DFT results

When trigonal In2Se (#164) ((11-20) biaxial strain, ε∥ = -1.5%, ε⊥ = 0) is calculated with DFT-r2SCAN, the ⟨dNN⟩ is 2.908 angstrom, the shortest bond length from In to its first coordination sphere is 2.908 angstrom and the maximum first-shell In–neighbour separation r_max is 3.124 angstrom.

When rhombohedral CaBr2 (#166) (constrained to the CaCl2 lattice) is calculated with r2SCAN+D3(BJ), the ⟨dNN⟩ is 2.815 angstrom and the avg. NN distance at the Br site (3 neighbors) is 2.815 angstrom.